orthorhombic AuZr2Sc [No. 71] was studied in r²SCAN, where its DOS(EF) (with SOC) equals 0.64 per eV per atom.